1. S_N at the HfN(111)/GaN(0001) interface, 2.85 x 10^14 cm^-2: HSE06 (remark: the cell has a built-in field; a lone dopant may differ; an idealized interface; the same calculation in r2SCAN failed its lab check on Si and Ge) electron Schottky barrier height 0.53 eV, p-type Schottky barrier height 2.67 eV
2. Np1 S4 Sr1 Tl2 (No. 10): r2SCAN+rVV10 total magnetic moment per atom 0.00 Bohr magnetons per atom
3. As4 Ba1 Co4 La1 (No. 123): r²SCAN calculated bandgap energy 0.00 eV
4. CsNaCeSe3 (P21/m): r2SCAN+rVV10 E above hull 90 meV per atom, cohesive energy 4.01 eV/atom, density 4.43 g/cm^3
5. Au1 In1 Pd3 (No. 63): GAM DOS near EF (about ±0.2 eV) 0.410 states/eV per atom
6. CuBTe2 (I-42d): r²SCAN heat of formation 0.10 eV/atom
7. calcium magnesium oxide (No. 59): r²SCAN density 3.19 g/cm^3, energy above the lowest-energy combination of other phases 78 meV per atom, cohesive energy 5.39 eV/atom
8. Ag1 Br6 Pu1 Tl1 (No. 163): r2SCAN+rVV10 total magnetic moment per atom 0.44 Bohr magnetons per atom
9. Y3Cu3Sb4 (I-43d), Y on Cu's site: r2SCAN with HSE06 band edges (remark: further charges may be stable) unpaired-electron count n_unp at a net charge of +2 0.00, unpaired-electron count n_unp at a net charge of +1 1
10. Mg1 Ru4 Sn6 (No. 121): r²SCAN average Bader charge of Mg 1.55 e, average Bader charge of Ru -0.86 e, average Bader charge of Sn 0.32 e
11. O1 S1 Zn2 (No. 122), S self-interstitial: HSE06 (+2/0) charge transition level above the VBM 0.73 eV, (+2/0) charge transition level below the CBM 1.83 eV
12. B1 Ga1 O4 Pb1 (No. 62): HSE06 calculated smallest direct gap 4.45 eV
13. C8H24Cl2N2O (No. 15): r2SCAN+rVV10 bulk/shear modulus ratio 2.98, vl 4.13 km/s, S-wave velocity VS 1.99 km/s, mean sound velocity vm 2.23 km/s, Debye temp. 328 K, κL,min 1.1 W m-1 K-1
14. Mo1 N4 Ti2 (No. 65): r²SCAN heat of formation -1.14 eV/atom
15. InSnF3 (Cmc21): r2SCAN+rVV10 exfoliation energy (E_exf) 15.5 meV/Å^2, layer exfoliation energy (ΔE_exf) 36 meV per atom, exfoliation energy relative to a lower-energy bulk stacking 21.9 meV/Å^2
16. ScTi3N5 (P-1): r²SCAN V/N 11.4 A^3/atom
17. BaSr2Al4 (Immm): r²SCAN Fermi-level density of states 0.72 per eV per atom
18. B1 Rh6 Ti2 (No. 225): r²SCAN V/N 13.4 A^3/atom
19. Ba2 Ga2 O5 (No. 12): AM05 (remark: doubtful) hole effective mass (harmonic mean over directions) 1.308 m0
20. Cr1 La1 O6 Sn1 Sr1 (No. 7): r2SCAN+U effective mass of electrons along the crystallographic b axis 0.91 m0, electron effective mass perpendicular to the ab plane 0.96 m0, effective electron mass in the a direction 1.0 m0
21. ordered MgIn0.5Al0.5 (No. 139): r²SCAN closest Mg–Al contact distance 3.08 Å, closest Mg–In contact distance 3.08 Å
22. Cu2 La2 O2 S1 Te1 (No. 99), Zr at the La position, 1b (0.5 0.5 0.27), allowed μi giving the lowest defect E_form: r2SCAN with HSE06 band edges (remark: further charges may be stable) formation energy for EF in the middle of the band gap 1.53 eV
23. Cr2 Ni1 O6 Ti1 (No. 146), at a temperature of 600 K: r2SCAN+U lattice contribution to the thermal conductivity parallel to a 8.8 W m-1 K-1, κL,b 8.8 W m-1 K-1, phonon thermal conductivity parallel to c 8.8 W m-1 K-1
24. Ni1 Y2 Zn1 (No. 38): r²SCAN V/N 21.8 A^3/atom